## monoclinic TiLaTlS4 [P21/m]
r2SCAN+rVV10 results
n(Tl 6s) per atom summed over filled states: 1.9
occupied Tl 6s band center relative to the valence band maximum: -3.48 eV
n(Tl 6p) per atom summed over filled states: 0.8
n(La 5d) per atom summed over filled states: 1.7
n(La 4f) per atom summed over filled states: 0.2
occupied La 4f band center relative to the valence band maximum: -1.19 eV